Computed values

We ran GGA-PBEsol on Cs2GeSeTe in P2_1/m, No. 11 (remark: doubtful) and found that its ε_∞ (isotropic average) is 6.167 and its long-wavelength index of refraction (isotropic average) is 2.483.

When Bi2MgCrO6 in P-1, No. 2 is calculated with r²SCAN+U, the bulk resistivity times mean free path along the axis where the product is largest is 399 ×10⁻¹⁶ Ω m² and the current spin polarization is 100 %.

We ran Boltzmann equation in PET-MAD, on a structure that the potential relaxed and DFT didn't on K7NaSn2Ge6 in Pa-3, No. 205 (temperature: 300) and found that its average phonon thermal conductivity at 300 K from Boltzmann transport with an ML potential is 0.20 W/(m·K), its lattice contribution to the thermal conductivity at 300 K, maximum over all directions (Boltzmann transport, machine-learnt potential) is 0.20 W/(m·K), its min. principal κ_L (300 K, BTE, MLIP) is 0.20 W/(m·K), its ratio of κ_L along the most conductive direction to that along the least conductive at 300 K (Boltzmann transport, ML interatomic potential) is 1.00, its isotopically pure mean κ_L at 300 K (MLIP, BTE) is 0.20 W/(m·K) and its mean ratio of phonon linewidth to phonon frequency at 300 K from the Boltzmann equation with MLIP force constants is 7.49 %.

When Al2Te5 in I4/m, No. 87 is calculated with r²SCAN+rVV10, the splitting of the top two valence bands is 0.23 eV.